With r²SCAN, we obtain for the (110) surface of Cu2 Mg1 Y2 in P4/mbm, tetragonal (outermost layer half a layer of Mg, subsurface Y) a work function of 3.46 eV.

Calculations on Al2 O7 Si2 in C2/c, monoclinic with r²SCAN yield an elastic constant (C11) of 173 GPa, an elastic constant (C12) of 83.2 GPa, an elastic constant (C13) of 91.1 GPa, an elastic constant (C22) of 320 GPa, an elastic constant (C23) of 118 GPa and an elastic constant (C33) of 310 GPa.

Calculations on substitutional N on the O site in B5 O12 Tm3 in Pmna, orthorhombic (4g site at (0.25, 0.34, 0.25)) with r2SCAN with HSE06 band edges (remark: further charges may be stable) yield an emission width at 300 K (electron capture at charge 0) of 0.82 eV.

With r²SCAN, we obtain for Ca1 Ga2 Zn2 in I4/mmm, tetragonal a plasma frequency of 6.84 eV, a rms Fermi velocity of 10.2 ×10⁵ m/s, a resistivity times mean free path of 11.0 ×10⁻¹⁶ Ω m², a lowest plasma frequency of 6.15 eV, a highest plasma frequency of 7.16 eV and a resistivity times mean free path along best axis of 10.1 ×10⁻¹⁶ Ω m².

Calculations on a Ge-on-Se antisite in Ge1 Se3 Tl2 in P-1, triclinic (2i position, fractional coordinates 0.48, 0.6, 0.74) with r2SCAN+rVV10 with HSE06 band edges (remark: further charges may be stable) yield a transition level above valence band (+2/+1) of 0.52 eV, a transition level below conduction band (+2/+1) of 1.08 eV, a transition level above valence band (+1/0) of 0.71 eV, a transition level below conduction band (+1/0) of 0.89 eV, a transition level above valence band (0/-2) of 1.05 eV and a transition level below conduction band (0/-2) of 0.55 eV.

Calculations on Mg2 O6 P1 Y1 in C2/c, monoclinic with r2SCAN+rVV10 yield an energy of formation of -3.13 eV/atom.

Calculations on Co1 Nb2 O8 Sn1 in C2/m, monoclinic with r2SCAN+U yield a lowest optical vibration at Γ of 69 cm⁻¹.

With r2SCAN+rVV10, we obtain for Cs2 Pa2 S5 in Cmce, orthorhombic an energy above hull of 0.0 meV/atom, a cohesive energy of 5.26 eV/atom, a density of 6.00 g/cm³ and a formation energy with spin-orbit coupling of -1.860 eV/atom.

Calculations on Ba1 Ge2 Pd1 in R-3m, rhombohedral with GGA-PBEsol yield an energy of formation of -0.68 eV/atom.

Calculations on K3CrO3F3 in R3 with r²SCAN yield an electron density of states mass of 4.5 m_e, an effective density of conduction states at 300 K of 2.4e+20 per cm³, a distance to the next conduction band of 0.11 eV, a hole density of states mass of 37 m_e, an effective density of valence states at 300 K of 5.7e+21 per cm³ and a distance to the next valence band of 0.14 eV.

With r2SCAN+U, we obtain for Cu1 Li2 O4 V1 in Imma, orthorhombic a theoretical band gap of 0.70 eV.

Calculations on B4 K1 P5 in P2221, orthorhombic with HSE yield a theoretical band gap of 1.76 eV.